First-principles data

r2SCAN+rVV10 run on Ag3 Ba1 S3 (P63/m) finished: unit-cell volume (Z = 2) = 355.6 Å³